Task: estimate the r2SCAN result for the point defect C_O in glassy O-In (40 at.% In, balance O) (mean over sites) (remark: the same calculation in HSE06 failed its lab check; a learned potential made the glass).
Answer: (-/2-) CTL above the VBM 1.90 eV

Q: What does r2SCAN give for orthorhombic YMnAl(103) in Imma?
A: The surface energy is 1.41 J m⁻².

Q: What does r2SCAN give for the (Zn_Zr + Zr_Zn) defect complex in cubic Zr4Zn2N in Fd-3m (charge: 0)?
A: The site-exchange energy for two neighboring atoms is 1.00 eV.

Q: What does MACE-MPA-0 (machine-learned potential) give for MgY2SiO6 in R-3 (remark: without LO-TO splitting)?
A: The top zone-centre optical mode is 719 cm-1.

Task: estimate the r²SCAN+rVV10 result for trigonal SnS2(0001) on cubic PbS(111).
Answer: work of separation 0.221 J m⁻², shortest distance across the interface 3.20 Å and dipole-induced potential shift at the interface 1.09 eV

Task: estimate the r2SCAN result for tetragonal Ag2CuSnSe4(100) in I-4 (8.8 Å film).
Answer: ⟨dNN⟩ 2.468 Å, film thickness measured between the outermost atomic centers 9.225 Å and minimum atomic pair distance r_min 2.370 Å

Task: estimate the r2SCAN result for K2BiMoO4(PO4) in Ibca.
Answer: effective mass of electrons along the crystallographic a axis 1.9 m_0, conduction-band effective mass along b 5.3 m_0 and electron m* (∥ c) 9.4 m_0

Q: What does CHGNet 0.3.0 (machine-learned potential) give for rhombohedral B5PAsSb3 in R3m (+0.75% biaxial strain in the (10-10) plane)?
A: The minimum optical phonon frequency ω_min at the Γ point (imaginary modes negative) is 46.87 cm-1.